Computed values

With r²SCAN+D3, we obtain for Ba2GdInTe5 in Cmc2_1 (remark: in its own antiferromagnetic order) a net spin moment of 0.00 μB/atom.